DFT results

Crystal & Space group & Method & Result \\
\hline
LiCu$_3$TiS$_4$ & P-43m & PBE0 & volume of the unit cell (9 atoms) 167.9 Å³ \\
CuBSSe & I2$_1$2$_1$2$_1$ & DFT-r2SCAN & cell volume V (16 atoms) 246.5 Å³ \\
Rb$_2$Na$_2$BaP$_2$ & R-3m & r²SCAN+rVV10 & unit cell volume (hexagonal axes) 634.0 Å³; number of formula units Z 3 \\
KNbS$_2$ & P-6m2 & DFT-r2SCAN & unit cell volume (4 atoms) 80.53 Å³ \\
Na$_2$Mn$_3$SiO$_6$ & P31m & r²SCAN+U & unit cell volume 155.9 Å³; number of formula units Z 1 \\
Ca$_2$MgBiAs & Cmc2$_1$ & DFT (LDA) & unit cell volume (20 atoms) 520.7 Å³; volume per atom 26.03 Å³ \\
Ag$_3$HfCl$_7$ & Cm & DFT-PBEsol & unit-cell volume 559.4 Å³; number of atoms in the cell 22 \\
CdSnZn$_2$Te$_4$ & C2/m & PET-OMat-S (machine-learned potential) & unit-cell volume 434.3 Å³; number of formula units Z 2; volume per atom 27.14 Å³ \\
Rb$_3$La$_2$AcTe$_6$ & C2/m & r²SCAN+rVV10 & unit cell volume 990.7 Å³; number of atoms in the cell 24; volume per atom 41.28 Å³ \\
cubic MoC & Fm-3m & DFT-r2SCAN & unit cell volume (8 atoms) 82.88 Å³ \\
Nb$_2$RuCo$_3$ & R-3m & DFT-r2SCAN & volume of the conventional unit cell (hexagonal axes, 18 atoms) 236.9 Å³ \\
NiRu$_3$Al$_4$ & Im-3m & DFT-r2SCAN & unit cell volume 206.4 Å³; number of formula units Z 2 \\
MgZnSe$_2$ & P6$_3$mc & DFT-PBE & volume of the conventional unit cell 207.5 Å³; number of formula units Z 2 \\
Ge2ZrF8 & C2/m & rev-vdW-DF2 & cell volume 346.1 Å³; number of formula units Z 2 \\
Cd$_2$BeSSe$_2$ & P3m1 & HSE03 & unit cell volume 142.4 Å³; number of formula units Z 1 \\
TlAsI$_4$ & C2/c & r²SCAN+rVV10 & unit cell volume 1152 Å³; number of atoms in the cell 24 \\